First-principles data

orthorhombic Ag6YLa5 in Cmmm by r2SCAN meta-GGA → N_5d(EF) of La in states/(eV·La atom) 1.12, N_4f(EF) of La in states/(eV·La atom) 0.12, N_4d(EF) of Y in states/(eV·Y atom) 0.80, N_4d(EF) of Ag in states/(eV·Ag atom) 0.066
monoclinic AuPt3Ba6 in P21/m by r2SCAN meta-GGA → N_5d(EF) of Ba in states/(eV·Ba atom) 0.64, N_5d(EF) of Pt in states/(eV·Pt atom) 0.054, N_5d(EF) of Au in states/(eV·Au atom) 0.029
CaIn5Ga in P4/mmm by r2SCAN meta-GGA → N_3d(EF) of Ca in states/(eV·Ca atom) 0.29, N_5s(EF) of In in states/(eV·In atom) 0.11, N_5p(EF) of In in states/(eV·In atom) 0.33, N_4s(EF) of Ga in states/(eV·Ga atom) 0.061, N_4p(EF) of Ga in states/(eV·Ga atom) 0.15
hexagonal Ta5Si3N in P63/mcm by r2SCAN meta-GGA → N_5d(EF) of Ta in states/(eV·Ta atom) 0.49, N_3p(EF) of Si in states/(eV·Si atom) 0.067, N_2p(EF) of N in states/(eV·N atom) 0.082
hexagonal PdSr6Sb2 in P-62m by r2SCAN+rVV10 → N_4d(EF) of Sr in states/(eV·Sr atom) 0.37, N_4d(EF) of Pd in states/(eV·Pd atom) 0.062, N_5s(EF) of Sb in states/(eV·Sb atom) 0.008, N_5p(EF) of Sb in states/(eV·Sb atom) 0.11
tetragonal IrRhVMg in P4mm by r2SCAN meta-GGA → N_3d(EF) of V in states/(eV·V atom) 1.04, N_4d(EF) of Rh in states/(eV·Rh atom) 0.50, N_5d(EF) of Ir in states/(eV·Ir atom) 0.45
Hf2AuSi2 in P4/mbm by r2SCAN meta-GGA → N_5d(EF) of Hf in states/(eV·Hf atom) 0.71, N_5d(EF) of Au in states/(eV·Au atom) 0.12, N_3p(EF) of Si in states/(eV·Si atom) 0.11
tetragonal AuCu2Pd in P4/mmm by r2SCAN meta-GGA → N_4d(EF) of Pd in states/(eV·Pd atom) 0.17, N_3d(EF) of Cu in states/(eV·Cu atom) 0.12, N_5d(EF) of Au in states/(eV·Au atom) 0.065
tetragonal Ga4AuPt3Y2 in P-4m2 by r2SCAN meta-GGA → N_4d(EF) of Y in states/(eV·Y atom) 0.78, N_5d(EF) of Pt in states/(eV·Pt atom) 0.29, N_5d(EF) of Au in states/(eV·Au atom) 0.14, N_4s(EF) of Ga in states/(eV·Ga atom) 0.039, N_4p(EF) of Ga in states/(eV·Ga atom) 0.42
tetragonal GaCu2Li4Ge in P-4m2 by r2SCAN meta-GGA → N_3d(EF) of Cu in states/(eV·Cu atom) 0.13, N_4s(EF) of Ga in states/(eV·Ga atom) 0.046, N_4p(EF) of Ga in states/(eV·Ga atom) 0.73, N_4s(EF) of Ge in states/(eV·Ge atom) 0.030, N_4p(EF) of Ge in states/(eV·Ge atom) 0.67
tetragonal Pd4MnMg3 in P4/mmm by r2SCAN meta-GGA → N_3d(EF) of Mn in states/(eV·Mn atom) 0.20, N_4d(EF) of Pd in states/(eV·Pd atom) 0.11
Sr4Ga3Al in Pmm2 by r2SCAN meta-GGA → N_4d(EF) of Sr in states/(eV·Sr atom) 0.58, N_4s(EF) of Ga in states/(eV·Ga atom) 0.018, N_4p(EF) of Ga in states/(eV·Ga atom) 0.89, N_3p(EF) of Al in states/(eV·Al atom) 0.85